First-principles data

r2SCAN predicts that Al<sub>4</sub>InRh<sub>5</sub> (P4/mmm) has a temperature coefficient of resistance (TCR) at 300 K of 0.38 % per K, a resistivity ρ at T = 77 K of 0.85 μΩ-cm, a ρ<sub>wire</sub> (8 nm, 300 K, best of three axes) of 36 μΩ-cm, an electronic mean free path λ at T = 300 K weighted by contribution to the current of 39 nm, a Drude relaxation time at 300 K of 35 fs and an electronic thermal conductivity from the Wiedemann–Franz law at 300 K of 110 W m-1 K-1.

r2SCAN gives AgPd<sub>3</sub>La<sub>4</sub> (Pmm2) a temperature coefficient of resistance (TCR) at 300 K of 0.34 % per K, a resistivity ρ at T = 77 K of 8.1 μΩ-cm, a ρ<sub>wire</sub> (8 nm, 300 K, best of three axes) of 36 μΩ-cm, an electronic mean free path λ at T = 300 K weighted by contribution to the current of 4.0 nm, a Drude relaxation time at 300 K of 7.7 fs and an electronic thermal conductivity from the Wiedemann–Franz law at 300 K of 20 W m-1 K-1.

r2SCAN predicts that VTi<sub>2</sub>Si<sub>6</sub> (C222) has a temperature coefficient of resistance (TCR) at 300 K of 0.43 % per K, a resistivity ρ at T = 77 K of 0.84 μΩ-cm, a ρ<sub>wire</sub> (8 nm, 300 K, best of three axes) of 28 μΩ-cm, an electronic mean free path λ at T = 300 K weighted by contribution to the current of 14 nm, a Drude relaxation time at 300 K of 20 fs and an electronic thermal conductivity from the Wiedemann–Franz law at 300 K of 52 W m-1 K-1.

r2SCAN predicts that AlCu<sub>3</sub> (P6<sub>3</sub>/mmc) has a temperature coefficient of resistance (TCR) at 300 K of 0.37 % per K, a resistivity ρ at T = 77 K of 0.59 μΩ-cm, a ρ<sub>wire</sub> (8 nm, 300 K, best of three axes) of 12 μΩ-cm, an electronic mean free path λ at T = 300 K weighted by contribution to the current of 20 nm, a Drude relaxation time at 300 K of 17 fs and an electronic thermal conductivity from the Wiedemann–Franz law at 300 K of 170 W m-1 K-1.

PBEsol with spin–orbit coupling predicts that Rb2Au3 (Immm) has a temperature coefficient of resistance (TCR) at 300 K of 0.34 % per K, a resistivity ρ at T = 77 K of 3.8 μΩ-cm, a ρ<sub>wire</sub> (8 nm, 300 K, best of three axes) of 22 μΩ-cm, an electronic mean free path λ at T = 300 K weighted by contribution to the current of 17 nm, a Drude relaxation time at 300 K of 19 fs and an electronic thermal conductivity from the Wiedemann–Franz law at 300 K of 44 W m-1 K-1.

PBEsol with spin–orbit coupling gives InIrRuHf (F-43m) a temperature coefficient of resistance (TCR) at 300 K of 0.36 % per K, a resistivity ρ at T = 77 K of 2.3 μΩ-cm, a ρ<sub>wire</sub> (8 nm, 300 K, best of three axes) of 100 μΩ-cm, an electronic mean free path λ at T = 300 K weighted by contribution to the current of 66 nm, a Drude relaxation time at 300 K of 110 fs and an electronic thermal conductivity from the Wiedemann–Franz law at 300 K of 50 W m-1 K-1.

r2SCAN gives Cu<sub>3</sub>Ni<sub>2</sub>Y (P6/mmm) a temperature coefficient of resistance (TCR) at 300 K of 0.36 % per K, a resistivity ρ at T = 77 K of 1.5 μΩ-cm, a ρ<sub>wire</sub> (8 nm, 300 K, best of three axes) of 24 μΩ-cm, an electronic mean free path λ at T = 300 K weighted by contribution to the current of 19 nm, a Drude relaxation time at 300 K of 30 fs and an electronic thermal conductivity from the Wiedemann–Franz law at 300 K of 77 W m-1 K-1.

PBEsol with spin–orbit coupling gives HfI<sub>3</sub> (hafnium triiodide) (P6<sub>3</sub>/mcm) a temperature coefficient of resistance (TCR) at 300 K of 0.34 % per K, a resistivity ρ at T = 77 K of 35 μΩ-cm, a ρ<sub>wire</sub> (8 nm, 300 K, best of three axes) of 74 μΩ-cm, an electronic mean free path λ at T = 300 K weighted by contribution to the current of 2.9 nm, a Drude relaxation time at 300 K of 6.0 fs and an electronic thermal conductivity from the Wiedemann–Franz law at 300 K of 4.7 W m-1 K-1.

PBEsol with spin–orbit coupling predicts that La<sub>5</sub>AsTe<sub>4</sub> (I4/mmm) has a temperature coefficient of resistance (TCR) at 300 K of 0.35 % per K, a resistivity ρ at T = 77 K of 5.3 μΩ-cm, a ρ<sub>wire</sub> (8 nm, 300 K, best of three axes) of 41 μΩ-cm, an electronic mean free path λ at T = 300 K weighted by contribution to the current of 7.1 nm, a Drude relaxation time at 300 K of 11 fs and an electronic thermal conductivity from the Wiedemann–Franz law at 300 K of 28 W m-1 K-1.

r2SCAN predicts that 211 MAX phase AlTa<sub>2</sub>C has a temperature coefficient of resistance (TCR) at 300 K of 0.41 % per K, a resistivity ρ at T = 77 K of 1.7 μΩ-cm, a ρ<sub>wire</sub> (8 nm, 300 K, best of three axes) of 18 μΩ-cm, an electronic mean free path λ at T = 300 K weighted by contribution to the current of 11 nm, a Drude relaxation time at 300 K of 15 fs and an electronic thermal conductivity from the Wiedemann–Franz law at 300 K of 55 W m-1 K-1.

r2SCAN predicts that CaNiCu2 (R-3m) has a temperature coefficient of resistance (TCR) at 300 K of 0.36 % per K, a resistivity ρ at T = 77 K of 2.8 μΩ-cm, a ρ<sub>wire</sub> (8 nm, 300 K, best of three axes) of 32 μΩ-cm, an electronic mean free path λ at T = 300 K weighted by contribution to the current of 10 nm, a Drude relaxation time at 300 K of 19 fs and an electronic thermal conductivity from the Wiedemann–Franz law at 300 K of 45 W m-1 K-1.

r2SCAN predicts that Sr2Pt2Cu (Immm) has a temperature coefficient of resistance (TCR) at 300 K of 0.34 % per K, a resistivity ρ at T = 77 K of 2.7 μΩ-cm, a ρ<sub>wire</sub> (8 nm, 300 K, best of three axes) of 21 μΩ-cm, an electronic mean free path λ at T = 300 K weighted by contribution to the current of 17 nm, a Drude relaxation time at 300 K of 22 fs and an electronic thermal conductivity from the Wiedemann–Franz law at 300 K of 57 W m-1 K-1.

r2SCAN predicts that GaNb<sub>4</sub>C<sub>3</sub> (P6<sub>3</sub>/mmc) has a temperature coefficient of resistance (TCR) at 300 K of 0.43 % per K, a resistivity ρ at T = 77 K of 3.6 μΩ-cm, a ρ<sub>wire</sub> (8 nm, 300 K, best of three axes) of 47 μΩ-cm, an electronic mean free path λ at T = 300 K weighted by contribution to the current of 5.7 nm, a Drude relaxation time at 300 K of 11 fs and an electronic thermal conductivity from the Wiedemann–Franz law at 300 K of 21 W m-1 K-1.

r2SCAN predicts that SrPdP (P63/mmc) has a temperature coefficient of resistance (TCR) at 300 K of 0.36 % per K, a resistivity ρ at T = 77 K of 4.4 μΩ-cm, a ρ<sub>wire</sub> (8 nm, 300 K, best of three axes) of 27 μΩ-cm, an electronic mean free path λ at T = 300 K weighted by contribution to the current of 7.0 nm, a Drude relaxation time at 300 K of 8.2 fs and an electronic thermal conductivity from the Wiedemann–Franz law at 300 K of 28 W m-1 K-1.

r2SCAN predicts that ScY<sub>6</sub>Se<sub>8</sub> (Fm-3m) has a temperature coefficient of resistance (TCR) at 300 K of 0.35 % per K, a resistivity ρ at T = 77 K of 7.0 μΩ-cm, a ρ<sub>wire</sub> (8 nm, 300 K, best of three axes) of 47 μΩ-cm, an electronic mean free path λ at T = 300 K weighted by contribution to the current of 5.2 nm, a Drude relaxation time at 300 K of 7.3 fs and an electronic thermal conductivity from the Wiedemann–Franz law at 300 K of 19 W m-1 K-1.

r2SCAN gives Al<sub>3</sub>Pd<sub>5</sub> (Pbam) a temperature coefficient of resistance (TCR) at 300 K of 0.36 % per K, a resistivity ρ at T = 77 K of 3.8 μΩ-cm, a ρ<sub>wire</sub> (8 nm, 300 K, best of three axes) of 37 μΩ-cm, an electronic mean free path λ at T = 300 K weighted by contribution to the current of 8.5 nm, a Drude relaxation time at 300 K of 15 fs and an electronic thermal conductivity from the Wiedemann–Franz law at 300 K of 33 W m-1 K-1.

r2SCAN predicts that V<sub>3</sub>C<sub>2</sub> (R-3c) has a temperature coefficient of resistance (TCR) at 300 K of 0.43 % per K, a resistivity ρ at T = 77 K of 4.6 μΩ-cm, a ρ<sub>wire</sub> (8 nm, 300 K, best of three axes) of 36 μΩ-cm, an electronic mean free path λ at T = 300 K weighted by contribution to the current of 2.2 nm, a Drude relaxation time at 300 K of 6.7 fs and an electronic thermal conductivity from the Wiedemann–Franz law at 300 K of 14 W m-1 K-1.

PBEsol with spin–orbit coupling predicts that Cr3Si-type HgZr<sub>3</sub> has a temperature coefficient of resistance (TCR) at 300 K of 0.36 % per K, a resistivity ρ at T = 77 K of 4.0 μΩ-cm, a ρ<sub>wire</sub> (8 nm, 300 K, best of three axes) of 43 μΩ-cm, an electronic mean free path λ at T = 300 K weighted by contribution to the current of 8.3 nm, a Drude relaxation time at 300 K of 15 fs and an electronic thermal conductivity from the Wiedemann–Franz law at 300 K of 30 W m-1 K-1.